Calculated properties

[r²SCANh] scheelite calcium tungstate: unit cell volume = 310.6 Å³, number of atoms in the cell = 24, volume per atom = 12.94 Å³
[HSE] Nb7BaO9 in P4/mmm, tetragonal: conventional cell volume = 216.7 Å³, number of formula units Z = 1
[r²SCAN+rVV10] Eu3O5H4 in P-3m1, trigonal: cell volume (Z = 1) = 155.2 Å³
[r²SCAN] RuY2LaSr in P4/mmm, tetragonal: volume of the unit cell (Z = 1) = 173.2 Å³
[PBE+D3] bismuth oxysulfide (Bi2O2S) in R-3m, rhombohedral: unit cell volume (hexagonal axes) = 297.4 Å³, number of atoms in the cell = 15, volume per atom = 19.83 Å³
[r²SCAN+rVV10] In31NbSb32 in P-43m, cubic: volume of the unit cell (64 atoms) = 2214 Å³
[SevenNet-0 (machine-learned potential)] ScLiAs2O7 in C2, monoclinic: unit cell volume = 286.1 Å³, number of atoms in the cell = 22, volume per atom = 13.00 Å³
[r²SCAN] Ga5ZnNi6 in Cmmm, orthorhombic: cell volume = 284.9 Å³, number of formula units Z = 2